Computed values

hexagonal LaNiP (P6_3/mmc); phonons alone in PBEsol, at 300 K; mean free path of electrons at 300 K: 7.9 nm
rhombohedral BaSrPt (R3m); phonons alone in PBEsol, at 300 K; mean free path of electrons at 300 K: 15.6 nm
trigonal ThCl2 (thorium dichloride) (P-3m1); phonons alone in PBEsol, at 300 K; mean free path of electrons at 300 K: 9.5 nm
HfTiOs2 (Fm-3m); phonons alone in PBEsol, at 300 K; mean free path of electrons at 300 K: 76.2 nm
tetragonal Pd3In4 (P4/mmm); phonons alone in PBEsol, at 300 K; mean free path of electrons at 300 K: 8.2 nm
tetragonal CaNiN (calcium nickel nitride) (P4/mmm); phonons alone in PBEsol, at 300 K; mean free path of electrons at 300 K: 32.7 nm
tetragonal CsPd5TlTe2 (P4/mmm); phonons alone in PBEsol, at 300 K; mean free path of electrons at 300 K: 7.6 nm
CoPdP (P4/nmm); phonons alone in PBEsol, at 300 K; mean free path of electrons at 300 K: 17.2 nm
inverse perovskite Lu3InN; phonons alone in PBEsol, at 300 K; mean free path of electrons at 300 K: 10.6 nm
Ti2SiAs3 (P-4m2); phonons alone in PBEsol, at 300 K; mean free path of electrons at 300 K: 7.5 nm
trigonal YH (yttrium monohydride) (P-3m1); phonons alone in PBEsol, at 300 K; mean free path of electrons at 300 K: 9.8 nm
MoSi2-type Ti2Pd (I4/mmm); phonons alone in PBEsol, at 300 K; mean free path of electrons at 300 K: 7.9 nm